First-principles data

[r2SCAN+rVV10] Ba4OBr6 (P6_3mc, no. 186), 300 K: κL along a in a single 100 nm grain = 0.61 W m⁻¹ K⁻¹, lattice thermal conductivity along the b axis within a single 100 nm grain = 0.61 W m⁻¹ K⁻¹, c-axis lattice thermal conductivity of a single 100 nm grain = 0.57 W m⁻¹ K⁻¹
[r²SCAN] BaCaGe (Pnma), at 600 K: κL along a in a single 100 nm grain = 0.51 W m⁻¹ K⁻¹, lattice thermal conductivity along the b axis within a single 100 nm grain = 0.64 W m⁻¹ K⁻¹, c-axis lattice thermal conductivity of a single 100 nm grain = 0.59 W m⁻¹ K⁻¹
[r2SCAN+rVV10] copper hafnium telluride Cu4HfTe4 (I-42m, no. 121), 300 K: κL along a in a single 100 nm grain = 2.1 W m⁻¹ K⁻¹, lattice thermal conductivity along the b axis within a single 100 nm grain = 2.1 W m⁻¹ K⁻¹, c-axis lattice thermal conductivity of a single 100 nm grain = 1.6 W m⁻¹ K⁻¹
[r2SCAN+U] barium nickel vanadate (R-3, no. 148), 300 K: κL along a in a single 100 nm grain = 3.5 W m⁻¹ K⁻¹, lattice thermal conductivity along the b axis within a single 100 nm grain = 3.5 W m⁻¹ K⁻¹, c-axis lattice thermal conductivity of a single 100 nm grain = 1.5 W m⁻¹ K⁻¹
[r2SCAN+rVV10] ordered BaSe0.25S0.75 (P2/m, no. 10), 600 K: κL along a in a single 100 nm grain = 1.3 W m⁻¹ K⁻¹, lattice thermal conductivity along the b axis within a single 100 nm grain = 1.4 W m⁻¹ K⁻¹, c-axis lattice thermal conductivity of a single 100 nm grain = 1.6 W m⁻¹ K⁻¹
[r²SCAN] AgCuHgGeS4 (I-4), at 300 K: κL along a in a single 100 nm grain = 0.71 W m⁻¹ K⁻¹, lattice thermal conductivity along the b axis within a single 100 nm grain = 0.71 W m⁻¹ K⁻¹, c-axis lattice thermal conductivity of a single 100 nm grain = 0.49 W m⁻¹ K⁻¹
[r2SCAN+U] calcium chromite (Pmmn, no. 59), 600 K: κL along a in a single 100 nm grain = 7.9 W m⁻¹ K⁻¹, lattice thermal conductivity along the b axis within a single 100 nm grain = 3.8 W m⁻¹ K⁻¹, c-axis lattice thermal conductivity of a single 100 nm grain = 7.8 W m⁻¹ K⁻¹
[r2SCAN+rVV10] MoO8P2 (C2/m, no. 12), 300 K: κL along a in a single 100 nm grain = 1.0 W m⁻¹ K⁻¹, lattice thermal conductivity along the b axis within a single 100 nm grain = 6.3 W m⁻¹ K⁻¹, c-axis lattice thermal conductivity of a single 100 nm grain = 4.5 W m⁻¹ K⁻¹
[r2SCAN+U] calcium nickel palladium oxide Ca3Ni3PdO8 (R-3m, no. 166), 600 K: κL along a in a single 100 nm grain = 3.6 W m⁻¹ K⁻¹, lattice thermal conductivity along the b axis within a single 100 nm grain = 3.6 W m⁻¹ K⁻¹, c-axis lattice thermal conductivity of a single 100 nm grain = 3.4 W m⁻¹ K⁻¹
[r²SCAN] SrB2S4 (Cccm, no. 66), 300 K: κL along a in a single 100 nm grain = 14 W m⁻¹ K⁻¹, lattice thermal conductivity along the b axis within a single 100 nm grain = 2.7 W m⁻¹ K⁻¹, c-axis lattice thermal conductivity of a single 100 nm grain = 2.3 W m⁻¹ K⁻¹
[r²SCAN] V2BaSiO8 (P-3, no. 147), 300 K: κL along a in a single 100 nm grain = 3.0 W m⁻¹ K⁻¹, lattice thermal conductivity along the b axis within a single 100 nm grain = 3.0 W m⁻¹ K⁻¹, c-axis lattice thermal conductivity of a single 100 nm grain = 1.6 W m⁻¹ K⁻¹
[r²SCAN] platinum scandium oxide PtSc6O12 (R-3, no. 148), 300 K: κL along a in a single 100 nm grain = 3.2 W m⁻¹ K⁻¹, lattice thermal conductivity along the b axis within a single 100 nm grain = 3.2 W m⁻¹ K⁻¹, c-axis lattice thermal conductivity of a single 100 nm grain = 3.6 W m⁻¹ K⁻¹
[r²SCAN] CdZn4O5 (I-4m2), at 300 K: κL along a in a single 100 nm grain = 13 W m⁻¹ K⁻¹, lattice thermal conductivity along the b axis within a single 100 nm grain = 13 W m⁻¹ K⁻¹, c-axis lattice thermal conductivity of a single 100 nm grain = 4.4 W m⁻¹ K⁻¹
[r2SCAN+rVV10] calcium tin telluride Ca4SnTe5 (I4/mmm, no. 139), 300 K: κL along a in a single 100 nm grain = 3.5 W m⁻¹ K⁻¹, lattice thermal conductivity along the b axis within a single 100 nm grain = 3.5 W m⁻¹ K⁻¹, c-axis lattice thermal conductivity of a single 100 nm grain = 1.5 W m⁻¹ K⁻¹
[r²SCAN] manganese chromium vanadium sulfide MnCrVS4 (Cm, no. 8), 300 K: κL along a in a single 100 nm grain = 2.4 W m⁻¹ K⁻¹, lattice thermal conductivity along the b axis within a single 100 nm grain = 3.3 W m⁻¹ K⁻¹, c-axis lattice thermal conductivity of a single 100 nm grain = 2.2 W m⁻¹ K⁻¹